{"compound": "PuMnAl₂", "space_group": "Cmcm, #63", "method": "r2SCAN", "density [g/cm³]": 8.18, "energy above competing phases [meV/atom]": 30, "cohesive energy [eV/atom]": 3.80, "states at Fermi level [per eV per atom]": 0.31}
{"compound": "Mo₃Te₅Se", "space_group": "R3, #146", "method": "rVV10", "density [g/cm³]": 7.114, "mean distance to the nearest neighbour [Å]": 2.625, "lattice constant a [Å]": 6.234, "lattice constant c [Å]": 20.91, "mean distance from the Mo site to its 6 nearest neighbours [Å]": 2.765}
{"compound": "MgSb₂O₄", "space_group": "P4₂/mbc, #135", "method": "r2SCAN", "density [g/cm³]": 5.12, "energy above competing phases [meV/atom]": -54, "cohesive energy [eV/atom]": 4.48, "observed": "density = 5.09 g/cm³"}
{"compound": "Li₂AgGa₂", "space_group": "R3̄m, #166", "method": "r2SCAN", "density [g/cm³]": 5.70, "energy above competing phases [meV/atom]": 51, "cohesive energy [eV/atom]": 2.60, "states at Fermi level [per eV per atom]": 0.22}